Mg2Ag3VO6 in Fddd; PBE+U; conventional cell volume (Z = 8): 1120 Å³; volume per atom: 11.67 Å³
thallium copper bismuth chloride TlCu2BiCl6 in R-3; HSE06; conventional cell volume (hexagonal axes, 30 atoms): 926.8 Å³
intermetallic Ti2MoFe6 in P63/mmc; r2SCAN; conventional cell volume (36 atoms): 473.0 Å³
InSb3S6 in Cmc21; PET-OMat-S+D3(BJ) (machine-learned potential); conventional cell volume: 968.3 Å³; number of formula units Z: 4
samarium copper phosphide SmCuP2 in I4/mmm; r2SCAN; conventional cell volume: 281.4 Å³; number of atoms in the cell: 16
cesium rubidium indium fluoride Cs2RbInF6 in Fm-3m; PBE; conventional cell volume: 891.3 Å³; number of formula units Z: 4; volume per atom: 22.28 Å³
intermetallic NbMo3 in Immm; r2SCAN; conventional cell volume: 129.2 Å³; number of formula units Z: 2
zincblende cadmium(II) telluride; PBE+D3(BJ)+SOC; conventional cell volume: 277.9 Å³; number of atoms in the cell: 8
calcium indium silicide CaIn2Si2 in C2/m; r2SCAN; conventional cell volume: 243.9 Å³; number of formula units Z: 2
strontium titanium tin oxide Sr3Ti2SnO9 in P-3m1; SevenNet-l3i5 (machine-learned potential); conventional cell volume (15 atoms): 192.0 Å³; volume per atom: 12.80 Å³
CdTeSe2 in C2/m; PBEsol; conventional cell volume (Z = 2): 204.7 Å³
LiWO3 in Pm-3m; PBEsol; conventional cell volume: 57.78 Å³; number of formula units Z: 1; volume per atom: 11.56 Å³